DFT results

1. ZrRuNiGa (F$\bar{4}$3m): BEEF-vdW unit cell volume (Z = 4) 243.8 Å³
2. MgNaAgSnS$_4$ (I$\bar{4}$): r2SCAN unit cell volume 398.5 Å³, number of atoms in the cell 16
3. Ta3Mo3Si8 (Amm2): PBEsol cell volume V (Z = 2) 399.2 Å³, volume per atom 14.26 Å³
4. CsCuCdS$_2$ (Cmme): PET-OMAD-S (machine-learned potential) unit-cell volume 518.9 Å³, number of atoms in the cell 20
5. KBaBi (P6$_3$/mmc): r²SCAN+SOC cell volume (Z = 2) 245.7 Å³, volume per atom 40.94 Å³
6. AgCu$_2$Al$_2$In$_2$ (Amm2): PBEsol unit cell volume (28 atoms) 477.2 Å³, volume per atom 17.04 Å³
7. Ag$_{12}$Te$_5$S$_2$ (P1): PBE cell volume V (Z = 1) 447.1 Å³, volume per atom 23.53 Å³
8. SnGeSi$_8$C$_2$ (Cm): r2SCAN unit cell volume (24 atoms) 431.2 Å³
9. Mg$_4$Zr$_5$ (I4/mmm): PET-OMat-S (machine-learned potential) unit-cell volume (18 atoms) 405.0 Å³
10. CeAu4Ga2 (I4/mmm): r2SCAN unit cell volume 268.1 Å³, number of atoms in the cell 14, volume per atom 19.15 Å³
11. Nb$_2$O$_5$ (I4/mmm): RPBE volume of the unit cell (14 atoms) 272.5 Å³
12. IrGa (P6$_3$/mmc): MACE-MPA-0 (machine-learned potential) unit cell volume (4 atoms) 65.38 Å³